Simulation summary

| compound | symmetry | case | theory | result |
|---|---|---|---|---|
| Bi2Mg2Ca | #164 | (10-10) surface, top layer a half layer of Ca, then MgBi | r2SCAN+rVV10 | empty surface states below conduction bottom 0.19 eV; tensile surface stress averaged over directions -0.3 N/m |
| CdI2-type SiS2 | - | uniaxially strained by -1% along [11-20] | PBEsol+D3(BJ) | lowest optical phonon at the zone centre (negative if imaginary) 250.9 cm⁻¹ |